At the r²SCAN+U+rVV10 level, Co3(HPO3)2(OH)2 in R-3m shows a volume of the unit cell (hexagonal axes) of 545.2 Å³ and a number of formula units Z of 3.
At the HSE06 level, Ti2Ru in P-3m1 shows a volume of the unit cell of 90.68 Å³ and a number of formula units Z of 2.
According to PBE+U, Mg2FeNbO6 in P21/m has a volume of the unit cell of 214.2 Å³ and a number of formula units Z of 2.
According to r2SCAN, Nb2Ni3Ga in Fmmm has a volume of the unit cell (48 atoms) of 640.8 Å³.
According to r2SCAN, Y2Ni4Al3 in Cmce has a volume of the unit cell (36 atoms) of 564.1 Å³.
According to WC, vacancy-ordered double perovskite cesium hexachloroplatinate in Fm-3m has a volume of the unit cell (36 atoms) of 995.5 Å³.
According to r2SCAN, LiGe2N3 in Cmc21 has a volume of the unit cell of 265.4 Å³ and a number of atoms in the cell of 24.
According to PBEsol, Ba2MgSeO6 in Fm-3m has a volume of the unit cell (Z = 4) of 498.7 Å³ and a volume per atom of 12.47 Å³.
At the rev-vdW-DF2 level, CsSrCl3 (cesium strontium chloride) in Cm (remark: doubtful) shows a volume of the unit cell (Z = 2) of 363.5 Å³.
At the LDA level, CdIn2PbO6 in R3 shows a volume of the unit cell (hexagonal axes) of 388.2 Å³ and a number of formula units Z of 3.
At the r2SCAN level, ZnAlSbTe in R3m shows a volume of the unit cell (hexagonal axes) of 353.8 Å³ and a number of formula units Z of 3.
According to r²SCAN+rVV10, ScOF in P4/mmm has a volume of the unit cell of 36.45 Å³, a number of atoms in the cell of 3 and a volume per atom of 12.15 Å³.
At the PBEsol level, Ni2InBi in P4mm shows a volume of the unit cell of 69.29 Å³ and a number of formula units Z of 1.
According to r2SCAN, TiNb2Ge2 in P4/mbm has a volume of the unit cell of 164.3 Å³ and a number of atoms in the cell of 10.
According to r²SCAN+SOC, CsRbCa2Sb2 in P4mm has a volume of the unit cell (6 atoms) of 254.8 Å³.
According to r2SCAN, In3Ga2AlP6 in Cm has a volume of the unit cell (Z = 2) of 550.7 Å³ and a volume per atom of 22.94 Å³.
At the GFN1-xTB (tight binding) level, Ga2O3 (gallium oxide) in P63/mmc shows a volume of the unit cell of 109.4 Å³, a number of formula units Z of 2 and a volume per atom of 10.94 Å³.
At the SCAN+rVV10 level, Pb5ZnSe2Te4 in P3m1 shows a volume of the unit cell (12 atoms) of 462.3 Å³.
According to PBE+D3(BJ), Ga2SeS in R3m has a volume of the unit cell (hexagonal axes) of 276.6 Å³ and a number of formula units Z of 3.
According to HSE06, Ba4Cd2Sb3P in Cm has a volume of the unit cell (20 atoms) of 726.5 Å³ and a volume per atom of 36.33 Å³.
At the MACE-MPA-0 (machine-learned potential) level, CsCeO2 in P4/mmm (remark: doubtful: it relaxed to a cell whose proportions differ from the given one's by over 8%) shows a volume of the unit cell (Z = 1) of 99.55 Å³.
According to r²SCANh, hexagonal Mn5Si3 has a volume of the unit cell (16 atoms) of 208.2 Å³ and a volume per atom of 13.01 Å³.
According to PBEsol, Pd5AuAgIn5 in Cm has a volume of the unit cell of 479.7 Å³ and a number of atoms in the cell of 24.
According to r²SCAN+rVV10, Sb3Te5 in C2/m has a volume of the unit cell of 5243 Å³ and a number of atoms in the cell of 160.